- AgMnBr₃ (C2/m, #12): MACE-MPA-0 (machine-learned potential) volume of the unit cell 592.5 Å³, number of atoms in the cell 20
- In₄Al₃P₄As₃ (R3m, #160): DFT-r2SCAN volume of the unit cell (hexagonal axes) 1027 Å³, number of atoms in the cell 42
- Cs2Li2P2Se6 (P21/c): DFT-r2SCAN volume of the unit cell 724.6 Å³, number of atoms in the cell 24
- Ba₃Zn₂O₅ (Immm, #71): DFT-PBEsol volume of the unit cell (20 atoms) 332.0 Å³